First-principles data

Q: What does DFT (r2SCAN) give for a Rh₇In(110) slab (Fm-3m, No. 225)?
A: The workfunction is 4.57 eV.

Task: estimate the DFT (r2SCAN) result for a V₃Te₄(100) slab (C2/m, No. 12) (terminated by half a layer of V, with Te beneath).
Answer: workfunction 4.16 eV

Q: What does DFT (r2SCAN) give for a perovskite LiNiH₃(111) slab (Ni-terminated, with LiH₃ beneath)?
A: The workfunction is 4.44 eV.

Task: estimate the r2SCAN+rVV10 result for the (011) surface of Ba2SrSnO (Imma) (ending in Sn over 2 Ba).
Answer: workfunction 2.98 eV

Task: estimate the DFT (r2SCAN) result for the (114) surface of Ti6Ru3ZnAl2 (I4/mmm).
Answer: workfunction 4.09 eV

Q: What does DFT (r2SCAN) give for a Cu3Au-type NaPb₃(111) slab (NaPb₃-terminated, with NaPb₃ beneath)?
A: The workfunction is 3.50 eV.

Q: What does DFT (r2SCAN) give for the (021) surface of HfPdCu2 (Pmmn)?
A: The workfunction is 4.28 eV.

Task: estimate the r2SCAN+D3(BJ) result for the (11-20) surface of Sr2RhGa (R3m) (8.6 Å film).
Answer: workfunction 2.84 eV

Q: What does DFT (r2SCAN) give for a Co₄PdNi(11-20) slab (P3m1, No. 156) (5.1 Å film)?
A: The workfunction is 4.58 eV.

Q: What does DFT (r2SCAN) give for a sheet of AgP₂F₁₂?
A: The workfunction is 9.84 eV.

Q: What does DFT (r2SCAN) give for a Mn₃B(010) slab (Cmcm, No. 63) (Mn-terminated, with 2 Mn beneath)?
A: The workfunction is 4.53 eV.

Q: What does DFT (r2SCAN) give for a Tb₂Cu₂In(110) slab (P4/mbm, No. 127) (terminated by half a layer of In, with Tb beneath)?
A: The workfunction is 3.86 eV.

Q: What does DFT (r2SCAN) give for a RuPd₅GeSi₂(110) slab (Amm2, No. 38) (6.9 Å film)?
A: The workfunction is 4.60 eV.

Q: What does r2SCAN+rVV10 give for a Ni₁₂In₆TaTe₁₂(010) slab (P-1, No. 2) (no spin)?
A: The workfunction is 5.06 eV.

Q: What does DFT (r2SCAN) give for a Cs₅Au₆(111) slab (P4/mmm, No. 123)?
A: The workfunction is 2.25 eV.

Q: What does DFT (r2SCAN) give for the (110) surface of Sr4Ir6O19 (I23) (ending in 0.5 Sr (out of SrO2) over IrO2, 3 O, 2 Ir, 3 O, IrO2, SrO2 and Ir)?
A: The workfunction is 5.34 eV.

Task: estimate the DFT (r2SCAN) result for a Sc₃Al₈Ge(401) slab (C2/m, No. 12).
Answer: workfunction 4.29 eV

Task: estimate the DFT (r2SCAN) result for a Mg₂NiRh₅B₂(110) slab (P4/mbm, No. 127) (terminated by half a layer of Ni, with MgRh₂ beneath).
Answer: workfunction 4.39 eV

Q: What does DFT (r2SCAN) give for a CaPb₃(111) slab (Pm-3m, No. 221)?
A: The workfunction is 3.57 eV.

Task: estimate the DFT (r2SCAN) result for a CaIrZn₃(001) slab (P4/nmm, No. 129) (Zn-terminated, with 2 Ca beneath).
Answer: workfunction 3.50 eV

Q: What does DFT (r2SCAN) give for a Cu₂SiTe₃(100) slab (Imm2, No. 44) (8.4 Å film)?
A: The workfunction is 4.92 eV.

Q: What does DFT (r2SCAN) give for a La₅Ir₄Sn₁₀(210) slab (P4/mbm, No. 127) (terminated by Sn (out of LaSn), with LaIrSn (out of LaIr₂Sn₂) and LaSn beneath)?
A: The workfunction is 3.70 eV.

Q: What does DFT (r2SCAN) give for the (110) surface of Ni6SiAs (Cmcm) (no spin)?
A: The workfunction is 4.66 eV.

Task: estimate the DFT (r2SCAN) result for the (110) surface of ThMnCoSn2 (P4/nmm).
Answer: workfunction 4.09 eV